Computed values

According to r2SCAN meta-GGA, strontium chlorapatite (Sr$_5$(PO$_4$)$_3$Cl) has a Sr c-axis RMS displacement at 298 K of 0.078 Å, a √⟨u_⊥c²⟩ of Sr at 298 K of 0.092 Å, a P c-axis RMS displacement at 298 K of 0.073 Å, a √⟨u_⊥c²⟩ of P at 298 K of 0.074 Å, an O c-axis RMS displacement at 298 K of 0.104 Å and a √⟨u_⊥c²⟩ of O at 298 K of 0.110 Å.

At the r2SCAN meta-GGA level, AgGaAl$_4$S$_8$ in P$\bar{4}$2m, #111 shows a S c-axis RMS displacement at 298 K of 0.100 Å and a √⟨u_⊥c²⟩ of S at 298 K of 0.101 Å.

According to r2SCAN meta-GGA, MgZnO$_2$ in I$\bar{4}$2d, #122 has a Mg c-axis RMS displacement at 298 K of 0.082 Å, a √⟨u_⊥c²⟩ of Mg at 298 K of 0.081 Å, a Zn c-axis RMS displacement at 298 K of 0.086 Å, a √⟨u_⊥c²⟩ of Zn at 298 K of 0.083 Å, an O c-axis RMS displacement at 298 K of 0.084 Å and a √⟨u_⊥c²⟩ of O at 298 K of 0.082 Å.

At the r2SCAN meta-GGA level, TlSCN in Pbcm shows a Tl a-axis RMS displacement at 298 K of 0.210 Å, a Tl rms displacement from equilibrium along b, ⟨u_b²⟩^(1/2), at 298 K of 0.215 Å, a Tl c-axis RMS displacement at 298 K of 0.185 Å, a C a-axis RMS displacement at 298 K of 0.163 Å, a C rms displacement from equilibrium along b, ⟨u_b²⟩^(1/2), at 298 K of 0.165 Å and a C c-axis RMS displacement at 298 K of 0.209 Å.

According to r2SCAN meta-GGA, beta-KSiH$_3$ has a K a-axis RMS displacement at 298 K of 0.166 Å, a K rms displacement from equilibrium along b, ⟨u_b²⟩^(1/2), at 298 K of 0.172 Å, a K c-axis RMS displacement at 298 K of 0.165 Å, a Si a-axis RMS displacement at 298 K of 0.151 Å, a Si rms displacement from equilibrium along b, ⟨u_b²⟩^(1/2), at 298 K of 0.167 Å and a Si c-axis RMS displacement at 298 K of 0.150 Å.

According to r2SCAN meta-GGA, HfZrO$_4$ in Cmmm, #65 has an O a-axis RMS displacement at 298 K of 0.079 Å, an O rms displacement from equilibrium along b, ⟨u_b²⟩^(1/2), at 298 K of 0.079 Å and an O c-axis RMS displacement at 298 K of 0.067 Å.

According to r2SCAN meta-GGA, CaAlSiN$_3$ in P2$_1$, #4 has a Si a-axis RMS displacement at 298 K of 0.055 Å, a Si rms displacement from equilibrium along b, ⟨u_b²⟩^(1/2), at 298 K of 0.052 Å, a Si c-axis RMS displacement at 298 K of 0.053 Å, a N a-axis RMS displacement at 298 K of 0.070 Å, a N rms displacement from equilibrium along b, ⟨u_b²⟩^(1/2), at 298 K of 0.065 Å and a N c-axis RMS displacement at 298 K of 0.070 Å.

According to r2SCAN meta-GGA, Sr2PdH4 in Pnma has a H a-axis RMS displacement at 298 K of 0.198 Å, a H rms displacement from equilibrium along b, ⟨u_b²⟩^(1/2), at 298 K of 0.187 Å and a H c-axis RMS displacement at 298 K of 0.196 Å.